Within PBEsol, tetragonal KLaHf$_{2}$Se$_{6}$ in P4/mmm is found to have a unit cell volume (10 atoms) of 270.2 Å³. Within HSE06, monoclinic Y$_{5}$ScAs$_{3}$Te$_{3}$ in Cm is found to have a unit cell volume (24 atoms) of 625.4 Å³. η2-AlCu in C2/m was studied in LDA, where its cell volume equals 263.6 Å³ and its number of atoms in the cell equals 20. Within PBEsol, monoclinic SrGa$_{2}$O$_{4}$ (strontium gallate) in P2$_{1}$/c is found to have a conventional cell volume (Z = 8) of 797.4 Å³. Within r2SCAN+SOC, tetragonal Pd$_{5}$In$_{2}$Cu in I4/mmm is found to have a conventional cell volume (16 atoms) of 250.2 Å³. Within PBEsol, rhombohedral TaPd in R-3m is found to have a cell volume V (hexagonal axes) of 96.10 Å³, a number of atoms in the cell of 6 and a volume per atom of 16.02 Å³. orthorhombic CdCoF$_{4}$ in Cmmm was studied in vdW-DF-cx, where its unit cell volume (Z = 2) equals 162.7 Å³ and its volume per atom equals 13.56 Å³. Within r2SCAN+D3(BJ), monoclinic W$_{2}$MoSe$_{2}$S$_{2}$Te$_{2}$ in Cm is found to have a unit cell volume (Z = 2) of 382.7 Å³. LaCoPdSb2 in P4/nmm was studied in PBEsol, where its unit cell volume (10 atoms) equals 204.0 Å³ and its volume per atom equals 20.40 Å³. orthorhombic ZnSnSCl$_{2}$ in Cmcm was studied in r2SCAN+rVV10, where its conventional cell volume equals 446.7 Å³ and its number of formula units Z equals 4. monoclinic AlB$_{3}$N$_{4}$ in Pm was studied in PET-MAD-S 1.6 (machine-learned potential), where its unit cell volume (Z = 1) equals 60.86 Å³. Within PBE, orthorhombic Pt$_{5}$Al$_{2}$B in Cmmm is found to have a conventional cell volume (Z = 2) of 225.9 Å³. K3U4O12 in P4/nmm was studied in r2SCAN+U, where its unit cell volume equals 622.8 Å³ and its number of formula units Z equals 2. YbO in Fm-3m was studied in PET-OMat-S (machine-learned potential), where its volume of the unit cell equals 104.0 Å³, its number of atoms in the cell equals 8 and its volume per atom equals 13.00 Å³. orthorhombic KCuO in Cmcm was studied in r2SCAN, where its volume of the unit cell (12 atoms) equals 254.9 Å³ and its volume per atom equals 21.24 Å³. hexagonal TaN (tantalum nitride) in P-62m was studied in PBEsol, where its conventional cell volume equals 67.14 Å³ and its number of atoms in the cell equals 6. MgHgSe2 in Pmn21 was studied in PBEsol, where its unit cell volume equals 201.7 Å³, its number of formula units Z equals 2 and its volume per atom equals 25.22 Å³. orthorhombic CaNiB$_{3}$O$_{7}$ in Cmme was studied in PBE+U, where its cell volume V equals 426.2 Å³, its number of atoms in the cell equals 48 and its volume per atom equals 8.880 Å³. alpha-tin monoxide in P4/nmm was studied in vdW-DF2 (remark: doubtful: it relaxed to a cell whose proportions differ from the given one's by over 8%), where its unit cell volume equals 89.33 Å³, its number of atoms in the cell equals 4 and its volume per atom equals 22.33 Å³. Within r2SCAN, monoclinic PtGeO$_{3}$ in P2$_{1}$/c is found to have a unit-cell volume of 836.8 Å³ and a number of atoms in the cell of 80. Within r2SCAN, trigonal Sn$_{5}$GeSi$_{3}$C$_{3}$ in P31m is found to have a conventional cell volume (12 atoms) of 247.2 Å³. tetragonal BaLaHf$_{2}$O$_{6}$ in P4/mmm was studied in PBEsol, where its unit cell volume (10 atoms) equals 140.6 Å³. Within r2SCAN, monoclinic Tl$_{2}$PdCr$_{2}$S$_{6}$ in C2/m is found to have a cell volume (Z = 2) of 482.7 Å³. C6H4F8N2O6 in P-1 was studied in PET-OMat-S+D3(BJ) (machine-learned potential), where its unit cell volume (26 atoms) equals 295.4 Å³. Within PBEsol, trigonal MoRuIrO$_{6}$ in P3m1 is found to have a unit cell volume (Z = 1) of 85.82 Å³. Within r2SCAN, In7As3Sb4 in Cm is found to have a volume of the unit cell (Z = 2) of 901.9 Å³ and a volume per atom of 32.21 Å³. Within r2SCAN, RbCsZn2As2 in P-3m1 is found to have a unit cell volume (6 atoms) of 177.4 Å³. Within HSEsol, monoclinic CaAs$_{2}$ in P2$_{1}$/m is found to have a unit cell volume (6 atoms) of 133.5 Å³. Within PET-MAD-S 1.6 (machine-learned potential), ZnAl2HfN4 in I-42m is found to have a volume of the unit cell of 189.1 Å³, a number of formula units Z of 2 and a volume per atom of 11.82 Å³. Within r2SCAN, tetragonal CdInGaGeN$_{4}$ in I-4 is found to have a volume of the conventional unit cell of 210.9 Å³, a number of formula units Z of 2 and a volume per atom of 13.18 Å³. ZnNiP in P4/nmm was studied in optB86b-vdW, where its unit cell volume (6 atoms) equals 79.30 Å³. Within HSE06+D3, beta-acetonitrile (C2H3N) in Cmc21 is found to have a cell volume V (Z = 4) of 241.7 Å³.